Calculated properties

DFT (r2SCAN) gives WMo (P21/m) a V_zz(W) of 2.06 ×10²¹ V/m², a η of the EFG at W of 0.68, a V_zz(Mo) of -0.88 ×10²¹ V/m², a η of the EFG at Mo of 0.75, a Mo NQCC (absolute value) of 0.467 MHz and a max. NQR freq. (Mo) of 0.129 MHz.